Simulation summary

crystal  symmetry  case  method  remark  result  lab value
NbTa$_2$C$_2$  R$\bar{3}$m  -  DFT-LDA  -  computed band gap E$_g$ 0.00 eV  -
Sn(100) on PbF2(110) (fluorite structure)  -  -  r2SCAN+rVV10  this method failed a lab check: a work of adhesion's change between two substrates  work of separation (WoS) 0.33 J/m2; work of adhesion W$_{ad}$ (at most 2γ_metal) 0.33 J/m2; contact angle θ 116 degrees  -
LaIr$_2$Ge$_2$  P4/nmm  -  r²SCAN  -  phonon free energy F$_{ph}$(50 K) 26 meV per atom; phonon free energy F$_{ph}$(100 K) 21 meV per atom; phonon free energy F$_{ph}$(200 K) -2 meV per atom; phonon free energy F$_{ph}$(298 K) -35 meV per atom; phonon free energy F$_{ph}$(600 K) -182 meV per atom; phonon free energy F$_{ph}$(1000 K) -436 meV per atom  -
ScPtSb (110)/Mg$_2$Ge (110) interface  -  -  r2SCAN+rVV10 with HSE06 band edges  -  VBO (film relative to the substrate) 0.535 eV; CBO (film relative to the substrate) 0.891 eV  -
In$_{0.65}$Sn$_{0.25}$Ge$_{0.1}$O$_{1.675}$ glass  -  -  r2SCAN+rVV10  a learned potential made the glass  density 6.685 g/cm^3; elastic modulus (E) 111.948 GPa; cation coordination number (mean) 5.680; mean nearest-neighbour bond distance 2.109 Å; formation energy relative to the pure elements -1.790 eV atom⁻¹  -
PbHgMnO$_4$  Imma  -  r2SCAN+U  -  net spin moment 0.00 μ_B/atom  -
Ga$_2$AlNP$_2$  I$\bar{4}$m2  -  HSE  -  computed band gap E$_g$ 1.53 eV  -
YMn2Si2  I4/mmm  -  r²SCAN  -  ⟨q$_{Bader}$⟩(Y) 1.68 e; ⟨q$_{Bader}$⟩(Mn) 0.13 e; ⟨q$_{Bader}$⟩(Si) -0.97 e  -
BaSiS$_3$  C2/c  at 600 K  r2SCAN+rVV10  -  κ$_L$,a 0.54 W/(m·K); κ$_L$,b 0.61 W/(m·K); κ$_{ph}$ ∥ c 0.81 W/(m·K)  -
Cd2Sn2AsP3  C2  electrons  HSE06+SOC  -  300 K Seebeck coefficient when doped to 1e+18 carriers per cubic centimeter -175 uV/K; 300 K Seebeck coefficient when doped to 1e+19 carriers per cubic centimeter -55 uV/K  -
Ba2Nb6O15(TeO3)2  C2/m  -  r²SCAN  -  Ba 5p orbital occupancy per atom 5.9; band center ε_5p − E$_{VBM}$ of occupied Ba states -10.43 eV; Nb 4d orbital occupancy per atom 2.5; band center ε_4d − E$_{VBM}$ of occupied Nb states -3.65 eV; Te 5s orbital occupancy per atom 1.3; band center ε_5s − E$_{VBM}$ of occupied Te states -7.69 eV  -
RbFe(SeO$_4$)$_2$  P321  -  r2SCAN+U  -  mean atomic spin moment of iron including its induced spin density 5 μB  -
Cs$_3$RuOF$_5$  I4mm  -  r²SCAN  -  energy above the hull (EAH) 22 meV per atom; energy of cohesion 4.04 eV atom⁻¹; density 4.70 g/cm^3  -
TaCr$_8$  I4/mmm  -  r²SCAN  -  DOS within ~0.2 eV of E$_F$ 0.565 states/eV per atom  -
Fe$_3$Si  Fm$\bar{3}$m  +2.4% uniaxial strain along [001]  HSE  -  computed band gap E$_g$ 0.00 eV  unstrained Fe3Si (Fm-3m): band gap = 0 eV (metallic, no gap)
L12 Pt3Sn  Pm-3m  -  r²SCAN  has imaginary modes  phonon ω$_{min}$ (imaginary modes negative) -10 1/cm; phonon cut-off frequency ν$_{max}$ 178 1/cm  -
Ca$_2$InSi  P2$_1$/m  -  r²SCAN  metallic, and in good metals electrons carry most of the heat  bulk/shear modulus ratio 1.45; compressional wave velocity 5.02 km s⁻¹; transverse elastic wave velocity v$_t$ 3.01 km s⁻¹; Debye-averaged speed of sound 3.33 km s⁻¹; Debye temperature θ$_D$ 328 K; κ$_{ph}$,min 0.67 W/(m·K)  -
powellite (CaMoO$_4$)  -  +1.6% biaxial strain in the (100) plane, other dimensions held  SevenNet-0 (machine-learned potential)  -  strain energy per atom 3.192 meV per atom; average in-plane stress (tensile positive) 2.261 GPa  -
Zn$_2$GaSn  I$\bar{4}$2d  -  r²SCAN  elastically unstable  elastic constant C$_{11}$ 47.1 GPa; elastic constant C$_{12}$ 67.6 GPa; elastic constant C$_{13}$ 35.4 GPa; elastic constant C$_{33}$ 187 GPa; elastic constant C$_{44}$ 32.6 GPa; elastic constant C$_{66}$ 4.8 GPa  -
V$_2$Cr$_2$C$_3$  C2/m  -  r2SCAN+SOC  -  magnetocrystalline anisotropy coefficient 0.17 MJ/m³; E$_{MCA}$ 0.037 meV per magnetic atom  -
Ti$_2$CN$_4$  P$\bar{1}$  -  r2SCAN+rVV10  -  net spin moment 0.00 μ_B/atom  -
Mg$_2$Zr$_4$CN  P$\bar{3}$m1  -  RPA@r2SCAN  -  ΔH$_f$ -0.71 eV atom⁻¹  -
Pd$_3$AuAl$_2$  P2$_1$/m  -  r²SCAN  -  worst-axis ρ$_{0λ}$ 25.9 ×10⁻¹⁶ Ω m²  -
Hf$_3$IrSi$_3$  C2/m  -  r²SCAN  -  ΔH$_f$ -0.94 eV atom⁻¹  -